Simulation summary

Calculations on strontium magnesium nitride (SrMg5N4) (No. 164) with hybrid DFT (HSE06) yield a volume of the conventional unit cell (10 atoms) of 127.5 Å³. With DFT (r2SCAN), we obtain for strontium lanthanum nickel telluride (SrLa2NiTe5) (No. 47) a conventional cell volume (Z = 1) of 380.6 Å³.